Computed values

YNi2GeSi (space group I4mm) | r2SCAN | energy above the convex hull: 0.0 meV per atom | cohesive energy Ec: 5.19 eV per atom | N(EF): 0.61 per eV per atom | band-structure Sommerfeld coefficient γ_band: 7.20 mJ/(mol K²) | density: 6.65 g/cm3
Ti6BSe2 (space group P-62m) | r2SCAN | energy above the convex hull: 6 meV per atom | cohesive energy Ec: 5.19 eV per atom | N(EF): 0.77 per eV per atom | band-structure Sommerfeld coefficient γ_band: 16.38 mJ/(mol K²) | density: 5.72 g/cm3
orthorhombic Mo₂N (space group Pbcn) | r2SCAN | energy above the convex hull: 45 meV per atom | cohesive energy Ec: 5.67 eV per atom | N(EF): 0.62 per eV per atom | band-structure Sommerfeld coefficient γ_band: 4.41 mJ/(mol K²) | density: 9.36 g/cm3; vs lab value: Mo2N (cubic, Fm-3m): density = 9.46 g/cm³ (298 K)
tetragonal LaYAu₄ (space group P4/mmm) | r2SCAN | energy above the convex hull: 44 meV per atom | cohesive energy Ec: 4.48 eV per atom | N(EF): 0.45 per eV per atom | band-structure Sommerfeld coefficient γ_band: 6.42 mJ/(mol K²) | density: 12.57 g/cm3 | E_form (SOC): -0.857 eV per atom
tetragonal BaV₂P₂ (space group I4/mmm) | r2SCAN | energy above the convex hull: 25 meV per atom | cohesive energy Ec: 4.65 eV per atom | N(EF): 0.10 per eV per atom | band-structure Sommerfeld coefficient γ_band: 1.15 mJ/(mol K²) | density: 4.95 g/cm3
orthorhombic YSc₅Ir₆ (space group Cmmm) | r2SCAN | energy above the convex hull: 30 meV per atom | cohesive energy Ec: 6.63 eV per atom | N(EF): 0.27 per eV per atom | band-structure Sommerfeld coefficient γ_band: 7.6 mJ/(mol K²) | density: 11.84 g/cm3 | E_form (SOC): -1.029 eV per atom
hexagonal Sc₂MnZn₃ (space group P6₃/mmc) | r2SCAN | energy above the convex hull: 6 meV per atom | cohesive energy Ec: 2.96 eV per atom | N(EF): 0.67 per eV per atom | band-structure Sommerfeld coefficient γ_band: 9.42 mJ/(mol K²) | density: 5.61 g/cm3
orthorhombic CaMg₅In₂ (space group Immm) | r2SCAN | energy above the convex hull: 29 meV per atom | cohesive energy Ec: 2.12 eV per atom | N(EF): 0.36 per eV per atom | band-structure Sommerfeld coefficient γ_band: 6.88 mJ/(mol K²) | density: 3.31 g/cm3
trigonal VCrGa (space group P3m1) | r2SCAN | energy above the convex hull: 94 meV per atom | cohesive energy Ec: 3.78 eV per atom | N(EF): 0.34 per eV per atom | band-structure Sommerfeld coefficient γ_band: 2.37 mJ/(mol K²) | density: 7.07 g/cm3
Ag2AuGa2 (space group C2/c) | r2SCAN | energy above the convex hull: 110 meV per atom | cohesive energy Ec: 2.99 eV per atom | N(EF): 0.27 per eV per atom | band-structure Sommerfeld coefficient γ_band: 3.20 mJ/(mol K²) | density: 10.43 g/cm3 | E_form (SOC): -0.030 eV per atom
orthorhombic BaInBi₃ (space group Pmn2₁) | r2SCAN+rVV10 | energy above the convex hull: 118 meV per atom | cohesive energy Ec: 2.90 eV per atom | N(EF): 0.47 per eV per atom | band-structure Sommerfeld coefficient γ_band: 5.55 mJ/(mol K²) | density: 8.21 g/cm3 | E_form (SOC): -0.405 eV per atom
orthorhombic ScHfPt₄Si₂ (space group Amm2) | r2SCAN | energy above the convex hull: 7 meV per atom | cohesive energy Ec: 6.47 eV per atom | N(EF): 0.28 per eV per atom | band-structure Sommerfeld coefficient γ_band: 5.28 mJ/(mol K²) | density: 13.86 g/cm3 | E_form (SOC): -1.144 eV per atom